Calculated properties

Nb-In-Sn compound Nb6InSn (No. 38); r²SCAN; interband ε2 (0.5 eV) 53; interband ε2 (0.75 eV) 63; interband ε2 (1 eV) 48; interband ε2 (1.25 eV) 42; interband ε2 (1.5 eV) 35; interband ε2 (2 eV) 23
Na3B3O4(OH)4 (No. 9); r²SCAN (remark: signs depend on the cell's orientation); piezoelectric strain coefficient (d11) -2.8 pC/N; piezoelectric strain coefficient (d12) 3.7 pC/N; piezoelectric strain coefficient (d13) -10.0 pC/N; piezoelectric strain coefficient (d15) -1.0 pC/N; piezoelectric strain coefficient (d24) -0.8 pC/N; piezoelectric strain coefficient (d26) -8.6 pC/N
Co3PtN (cobalt platinum nitride) (No. 115); HSE12 (remark: not the ground state); theoretical band gap 0.00 eV
Ni-Pd-Zn compound NiPdZn2 (No. 123); r²SCAN; unscreened plasma energy of free electrons 6.65 eV; least unscreened plasma energy over polarisations 5.63 eV; lowest plasmon 11.50 eV; plasmonic quality −ε1/ε2 at 633 nm 0.46; sunlight absorbed by an opaque piece 35 %; daylight through a 10 nm film 30 %
CsKH2Cl4 (No. 97), lattice fixed to that of CsKH2Br4; HSE06+BSE; binding energy of the lowest direct exciton 1.248 eV; energy of the lowest bright exciton 4.970 eV; refractive index at 589 nm with excitons 1.684
LaTiTaO6 (lanthanum titanium tantalum oxide) (No. 5); HSE; theoretical least direct gap 5.30 eV; theoretical band gap with spin-orbit coupling 5.15 eV; theoretical least direct gap with spin-orbit coupling 5.28 eV
2H-SiC (P63mc); Boltzmann equation in r2SCAN; share of the lattice thermal conductivity that is tunnelling between modes at 300 K by the Boltzmann equation in r2SCAN 0.01 %; ratio of the best direction's lattice thermal conductivity to the worst's at 300 K by the Boltzmann equation in r2SCAN 1.17; lattice thermal conductivity in its worst direction at 300 K by the Boltzmann equation in r2SCAN 428.99 W/(m K); mean width of the phonons, as a share of their frequency, at 300 K by the Boltzmann equation in r2SCAN 0.13 %; mean lattice thermal conductivity in r2SCAN at 300 K 477.55 W/(m K); vs experimental value: SiC (4H, P63mc): thermal conductivity 4.9 W/(cm K) (very high purity, lightly n-type)
Zr3PdZn3 (Imm2); r²SCAN; states at the Fermi level per eV per atom of its element (Zr 4d) 1.18; states at the Fermi level per eV per atom of its element (Pd 4d) 0.20; states at the Fermi level per eV per atom of its element (Zn 3d) 0.018
BaYIn2 (P4/mmm); r²SCAN; plasma frequency 4.12 eV; rms Fermi velocity 5.83 ×10⁵ m/s; resistivity times mean free path 18.5 ×10⁻¹⁶ Ω m²; lowest plasma frequency 3.12 eV; highest plasma frequency 4.54 eV; resistivity times mean free path along best axis 15.4 ×10⁻¹⁶ Ω m²
CuPt-ordered GaAlAs2 (No. 160), As_{i}, in the growth environment that most promotes this defect; r2SCAN with HSE06 band edges (remark: further charges may be stable); formation energy with Fermi level in mid gap 3.66 eV
germanium-antimony-tellurium glass (21 at.% Ge, 23 at.% Sb and 56 at.% Te); r2SCAN+rVV10 (remark: a learned potential made the glass); density 5.74 g/cm³
Ta-V-Rh compound TaV2Rh (No. 40); r²SCAN; shear modulus 112 GPa; Young's modulus 288 GPa; Poisson ratio 0.29; density 10.9 g/cm³; hydrostatic bulk modulus 232 GPa; universal anisotropy index 0.40
Ag6CuF12 (R-3); r²SCAN; volume 14.2 Å³/atom
Pr3AsS5Cl2 (Cc), (010) surface, ending in 2 Cl over 3 Pr, As and 2 S, from the bulk band edges; r²SCAN (remark: 4f levels left out); surface ionization energy 5.80 eV
V-Pd compound VPd7 (No. 139), +1% uniaxial deformation along [110]; PET-OMAD-S (machine-learned potential); volume 14.3 Å³/atom
Zr-Mo-Rh compound Zr6MoRh (No. 139); r²SCAN; plasma frequency 3.95 eV; rms Fermi velocity 3.44 ×10⁵ m/s; resistivity times mean free path 11.7 ×10⁻¹⁶ Ω m²; lowest plasma frequency 2.94 eV; highest plasma frequency 4.37 eV; resistivity times mean free path along best axis 9.64 ×10⁻¹⁶ Ω m²
tetragonal germanium disulfide (No. 122); r2SCAN+rVV10; bulk modulus 27 GPa; vs experimental value: GeS2 (amorphous): bulk modulus 13.5 GPa
Ta5GeSi2 (No. 140); r²SCAN (remark: metallic, and in good metals electrons carry most of the heat); bulk over shear modulus 1.63; longitudinal sound speed 5.53 km/s; transverse sound speed 3.21 km/s; mean sound speed 3.56 km/s; Debye temperature 421 K; minimum lattice thermal conductivity 1.0 W/(m K)
SrAg2SiS4 (No. 23); r2SCAN shifted to the HSE06 gap; theoretical onset above band gap 1.31 eV; onset of direct absorption at 10 per μm 3.63 eV; direct absorption at 589 nm 0.00 per μm; efficiency of an ideal solar cell 0.5 μm thick by direct absorption 4.2 %
FrHCl6 (C2/m); r2SCAN+rVV10 shifted to the HSE06 gap; refractive index at long wavelengths 1.81; electronic permittivity 3.28; refractive index at 589 nm 1.87; birefringence at long wavelengths 0.598; birefringence at 589 nm 0.704; onset of direct absorption at 1 per μm 3.85 eV
SrCuScS3 (strontium copper scandium sulfide) (No. 63), N_{S}, Wyckoff position 4c at (0, 0.93, 0.25), growth conditions giving the defect its lowest formation energy; r2SCAN with HSE06 band edges; formation energy with Fermi level at valence band top (charge +1) 3.49 eV; formation energy with Fermi level at valence band top (charge 0) 3.09 eV; formation energy with Fermi level at valence band top (charge -1) 3.12 eV
MgHgSe2 (magnesium mercury selenide) (No. 160); HSE06 + spin-orbit coupling; undoped Seebeck coefficient with scattering by density of states (600 K) -838 μV/K; undoped Seebeck coefficient with scattering by density of states (900 K) -555 μV/K
NbO (niobium monoxide) (No. 221); r²SCAN; unscreened plasma energy of free electrons 5.38 eV; lowest plasmon 6.78 eV; plasmonic quality −ε1/ε2 at 633 nm 0.05; sunlight absorbed by an opaque piece 42 %; daylight through a 10 nm film 22 %; mean interband ε2 from 800 to 2500 nm 20
Mo2CSi (P63/mmc), on the lattice of Ti2CSi; LDA (VWN); density of states within about 0.2 eV of the Fermi level 0.631 states/eV per atom